Calculations on Cs4RbBr5 in R-3m with HSEsol yield a calculated minimum direct band gap of 5.43 eV, a calculated density of 3.72 g/cm3 and a decomposition energy (negative if stable) of 2 meV/atom.
With HSE06, we obtain for BiPa2SbO8 in I-4m2 a calculated minimum direct band gap of 2.97 eV.